Ba3Sn2 in P43212 by r2SCAN (remark: signs depend on the cell's orientation) -> piezo coefficient d14 -8.5 pC/N
magnesium indium telluride (MgIn<sub>2</sub>Te<sub>4</sub>) in #111 by r2SCAN+rVV10 and r2SCAN (remark: signs depend on the cell's orientation) -> piezo coefficient d14 7.5 pC/N, piezo coefficient d36 8.2 pC/N
GdPtSb in F-43m by r2SCAN and HSE06 (remark: signs depend on the cell's orientation) -> piezo coefficient d14 6.5 pC/N
AgScP<sub>2</sub>O<sub>7</sub> in #5 by r2SCAN (remark: signs depend on the cell's orientation) -> piezo coefficient d34 4.6 pC/N, piezo coefficient d36 -10.5 pC/N
copper scandium oxide Cu<sub>2</sub>Sc<sub>2</sub>O<sub>5</sub> in #33 by r2SCAN and HSE06 (remark: signs depend on the cell's orientation) -> piezo coefficient d15 -0.1 pC/N, piezo coefficient d24 0.0 pC/N, piezo coefficient d31 -0.5 pC/N, piezo coefficient d32 -0.1 pC/N, piezo coefficient d33 0.1 pC/N
YAsS<sub>3</sub> in #40 by r2SCAN+rVV10 and r2SCAN (remark: signs depend on the cell's orientation) -> piezo coefficient d15 -8.0 pC/N, piezo coefficient d24 5.2 pC/N, piezo coefficient d31 5.4 pC/N, piezo coefficient d32 -4.7 pC/N, piezo coefficient d33 -3.9 pC/N
C<sub>6</sub>H<sub>15</sub>BrN<sub>3</sub>NaO<sub>3</sub> in #159 by r2SCAN+rVV10 and r2SCAN (remark: signs depend on the cell's orientation) -> piezo coefficient d11 -0.2 pC/N, piezo coefficient d15 -3.2 pC/N, piezo coefficient d31 0.2 pC/N, piezo coefficient d33 -0.1 pC/N
lanthanum yttrium oxide LaY<sub>15</sub>O<sub>24</sub> in #5 by r2SCAN (remark: signs depend on the cell's orientation) -> piezo coefficient d14 0.0 pC/N, piezo coefficient d16 0.9 pC/N, piezo coefficient d21 0.3 pC/N, piezo coefficient d22 0.2 pC/N, piezo coefficient d23 0.0 pC/N, piezo coefficient d25 0.0 pC/N